DFT results

| formula | symmetry | theory | result |
|---|---|---|---|
| RbCuPdSe5 (rubidium copper palladium selenide) | P2_1/m | r2SCAN | second-order elastic constant C46 3.4 GPa |
| ScPtSi (scandium platinum silicide) | Pnma | r2SCAN | second-order elastic constant C44 93.8 GPa; second-order elastic constant C55 70.1 GPa; second-order elastic constant C66 43.4 GPa |
| C12H30N4O4 | P-1 | r2SCAN+rVV10 | second-order elastic constant C45 -4.0 GPa; second-order elastic constant C46 -5.2 GPa; second-order elastic constant C56 4.3 GPa |
| NbCoGa intermetallic | P-62m | r2SCAN | second-order elastic constant C11 318 GPa; second-order elastic constant C12 124 GPa; second-order elastic constant C13 143 GPa; second-order elastic constant C33 270 GPa; second-order elastic constant C44 123 GPa |
| MnSb2Se4 | C2/m | r2SCAN+rVV10 | second-order elastic constant C46 -1.6 GPa |
| Ba2V3O9 (barium vanadium oxide) | P2_1 | PBEsol+U | second-order elastic constant C46 -0.2 GPa |
| Sr5Mo2N7 (strontium molybdenum nitride) | P-1 | r2SCAN | second-order elastic constant C24 -5.4 GPa; second-order elastic constant C25 13.6 GPa; second-order elastic constant C26 -12.4 GPa; second-order elastic constant C34 5.8 GPa; second-order elastic constant C35 9.1 GPa; second-order elastic constant C36 -1.3 GPa |
| C5H2N4 | Pca2_1 | r2SCAN+rVV10 | second-order elastic constant C44 14.7 GPa; second-order elastic constant C55 4.3 GPa; second-order elastic constant C66 6.6 GPa |
| BaLa5Sb6 (barium lanthanum antimonide) | C2/m | r2SCAN+rVV10 | second-order elastic constant C11 81.5 GPa; second-order elastic constant C12 29.7 GPa; second-order elastic constant C13 42.8 GPa; second-order elastic constant C22 82.8 GPa; second-order elastic constant C23 42.7 GPa; second-order elastic constant C33 68.9 GPa |
| C11H11N3S2 | P-1 | r2SCAN+rVV10 | second-order elastic constant C45 -1.0 GPa; second-order elastic constant C46 2.5 GPa; second-order elastic constant C56 0.3 GPa |
| Y8NiPd2 intermetallic | C2/m | r2SCAN | second-order elastic constant C44 27.5 GPa; second-order elastic constant C55 15.4 GPa; second-order elastic constant C66 27.1 GPa; second-order elastic constant C15 -2.4 GPa; second-order elastic constant C25 0.7 GPa; second-order elastic constant C35 -9.8 GPa |
| MnNbF6 | P-1 | r2SCAN+U | second-order elastic constant C45 0.1 GPa; second-order elastic constant C46 0.2 GPa; second-order elastic constant C56 -15.9 GPa |